DFT results

Task: estimate the PBEsol+DMFT result for Nb2Fe3Co (R-3m).
Answer: largest lasting moment of a d shell in the paramagnet 0.891 μB and largest instantaneous moment of a d shell 2.034 μB

Task: estimate the PBEsol+DMFT result for MgRh4Al3 (Cmmm).
Answer: largest lasting moment of a d shell in the paramagnet 0.032 μB, largest instantaneous moment of a d shell 1.088 μB and mass enhancement of the quasiparticles 1.076

Q: What does PBEsol+DMFT give for LaNiIn2Si (Imm2)?
A: The largest lasting moment of a d shell in the paramagnet is 0.045 μB, the largest instantaneous moment of a d shell is 0.972 μB and the mass enhancement of the quasiparticles is 1.132.

Task: estimate the PBEsol+DMFT result for VSn2PtS8 (P2/m).
Answer: largest lasting moment of a d shell in the paramagnet 1.004 μB, largest instantaneous moment of a d shell 1.936 μB and mass enhancement of the quasiparticles 2.023